* LuNi4Ga2Al [R-3m], +1% biaxial strain in the (10-10) plane: r2SCAN strain component in the direction normal to (10-10) -0.852 %